Computed values

When orthorhombic Ag$_2$GeS$_3$ (Cmc2$_1$) is calculated with r2SCAN0, the unit-cell volume is 536.9 Å³, the number of formula units Z is 4 and the volume per atom is 22.37 Å³.
We ran optB88-vdW on InGaAlN3 (P3m1) and found that its unit-cell volume (12 atoms) is 154.8 Å³ and its volume per atom is 12.90 Å³.
We ran PBEsol on monoclinic La-Pd-Au compound La$_2$Pd$_2$Au$_3$ (C2/m) and found that its unit-cell volume is 292.5 Å³ and its number of atoms in the cell is 14.
We ran r2SCAN on CdZnSSe (Pmm2) and found that its unit-cell volume is 95.72 Å³, its number of formula units Z is 1 and its volume per atom is 23.93 Å³.
We ran r2SCAN on trigonal magnesium indium nitride Mg$_3$InN$_3$ (P$\bar{3}$1m) and found that its unit-cell volume is 178.1 Å³ and its number of atoms in the cell is 14.
We ran r2SCAN on rhombohedral Rh-Be-Al compound Rh$_6$Be$_2$Al$_5$ (R$\bar{3}$m) and found that its unit-cell volume (hexagonal axes) is 495.7 Å³ and its number of atoms in the cell is 39.
When rhombohedral ZrHfGeN (R3m) is calculated with PBEsol, the unit-cell volume (hexagonal axes, Z = 3) is 183.7 Å³.
When triclinic vanadium molybdenum oxide V$_4$MoO$_{13}$ (P1) is calculated with r2SCAN, the unit-cell volume (36 atoms) is 467.6 Å³ and the volume per atom is 12.99 Å³.
When triclinic Ag$_4$Zn$_4$Al$_3$GaTe$_{12}$ (P1) is calculated with HSE06, the unit-cell volume (24 atoms) is 726.5 Å³.
When GeSi3 (I-42d) is calculated with LDA, the unit-cell volume is 321.0 Å³ and the number of formula units Z is 4.
When hexagonal tungsten vanadium nitride W$_4$VN$_5$ (P$\bar{6}$m2) is calculated with HSE06, the unit-cell volume is 97.17 Å³ and the number of atoms in the cell is 10.
When marcasite-type RuP2 (Pnnm) is calculated with PET-OMat-S (machine-learned potential), the unit-cell volume is 88.33 Å³ and the number of atoms in the cell is 6.
When VMoAl3Si (Pc) is calculated with r2SCAN, the unit-cell volume is 176.2 Å³, the number of atoms in the cell is 12 and the volume per atom is 14.68 Å³.
We ran r2SCAN on tetragonal Zr-Al compound Zr$_3$Al$_2$ (P4$_2$/mnm) and found that its unit-cell volume is 409.4 Å³ and its number of atoms in the cell is 20.
When tetragonal thallium copper iodide TlCuI$_2$ (I4/mcm) is calculated with r2SCAN+rVV10, the unit-cell volume (16 atoms) is 489.6 Å³.
When orthorhombic strontium bismuth copper sulfide SrBi$_3$CuS$_6$ (Pmc2$_1$) is calculated with r2SCAN, the unit-cell volume is 527.3 Å³, the number of formula units Z is 2 and the volume per atom is 23.97 Å³.
When monoclinic copper indium gallium oxide Cu$_4$In$_3$GaO$_8$ (C2/m) is calculated with MACE-MPA-0+D3(BJ) (machine-learned potential), the unit-cell volume is 426.2 Å³ and the number of formula units Z is 2.
When trigonal manganese iron oxide MnFeO$_2$ (P$\bar{3}$m1) is calculated with r2SCAN+U+rVV10, the unit-cell volume is 42.16 Å³, the number of formula units Z is 1 and the volume per atom is 10.54 Å³.
We ran PBEsol on tetragonal potassium manganese chloride K$_3$MnCl$_5$ (I4/mcm) and found that its unit-cell volume is 989.1 Å³, its number of atoms in the cell is 36 and its volume per atom is 27.47 Å³.
We ran SevenNet-0 (machine-learned potential) on tetragonal V-Cu compound V$_3$Cu$_2$ (I4/mmm) and found that its unit-cell volume (10 atoms) is 129.8 Å³ and its volume per atom is 12.98 Å³.
When hexagonal barium zinc phosphide BaZnP (P6$_3$/mmc) is calculated with PBE, the unit-cell volume (Z = 2) is 148.9 Å³.
When scrutinyite (PbO$_2$) is calculated with BLYP+D3(BJ) (remark: doubtful: it relaxed to a cell whose proportions differ from the given one's by over 8%), the unit-cell volume (Z = 4) is 169.7 Å³.
When trigonal Sc$_3$GeS$_2$ (P$\bar{3}$m1) is calculated with r2SCAN, the unit-cell volume is 113.5 Å³ and the number of atoms in the cell is 6.
When trigonal Sc$_{35}$InSb$_{18}$P$_{18}$ (P3m1) is calculated with r2SCAN, the unit-cell volume (Z = 1) is 1589 Å³.